{"formula": "monoclinic Hf2TiS6", "sg": "C2/m, #12", "xc": "PET-MAD-S 1.6+D3(BJ) (machine-learned potential)", "unit-cell volume (Z = 2) [Å³]": 381.4}
{"formula": "tetragonal Ba3Hf3Al2P2", "sg": "P-4m2, #115", "xc": "SevenNet-l3i5 (machine-learned potential)", "remark": "doubtful: it relaxed to a cell whose proportions differ from the given one's by over 8%", "unit-cell volume (10 atoms) [Å³]": 368.4, "volume per atom [Å³]": 36.84}
{"formula": "tetragonal MgZn4O5", "sg": "I-4m2, #119", "xc": "MS-PBEl", "unit-cell volume [Å³]": 244.3, "number of formula units Z": 2, "volume per atom [Å³]": 12.21}
{"formula": "monoclinic Sr2Ag2ZrS5", "sg": "C2/m, #12", "xc": "SevenNet-0+D3(BJ) (machine-learned potential)", "unit-cell volume [Å³]": 436.9, "number of atoms in the cell": 20}
{"formula": "cubic KPaSe3", "sg": "Pm-3m, #221", "xc": "r²SCAN+rVV10", "unit-cell volume [Å³]": 162.7, "number of atoms in the cell": 5}
{"formula": "tetragonal MnNi2Be2", "sg": "P4mm, #99", "xc": "r2SCAN", "unit-cell volume [Å³]": 194.0, "number of formula units Z": 4}
{"formula": "tetragonal YPd7Bi2", "sg": "I4/mmm, #139", "xc": "r2SCAN", "unit-cell volume [Å³]": 387.2, "number of atoms in the cell": 20}
{"formula": "rhombohedral Fe2CoMn3Ni2", "sg": "R3m, #160", "xc": "PET-OMat-S (machine-learned potential)", "unit-cell volume (hexagonal axes) [Å³]": 258.0, "number of formula units Z": 3, "volume per atom [Å³]": 10.75}
{"formula": "triclinic In2O(PO4)", "sg": "P-1, #2", "xc": "r2SCAN", "unit-cell volume [Å³]": 200.6, "number of atoms in the cell": 16, "volume per atom [Å³]": 12.54}
{"formula": "trigonal ordered MgS0.5Te0.5", "sg": "P3m1, #156", "xc": "PET-OMAD-S (machine-learned potential)", "unit-cell volume (4 atoms) [Å³]": 110.0}
{"formula": "orthorhombic Ca4SeSF4", "sg": "Cmmm, #65", "xc": "r2SCAN", "unit-cell volume [Å³]": 339.5, "number of formula units Z": 2, "volume per atom [Å³]": 16.98}
{"formula": "LaTeI", "sg": "P4/nmm", "xc": "HSE06", "unit-cell volume (6 atoms) [Å³]": 206.1, "volume per atom [Å³]": 34.35}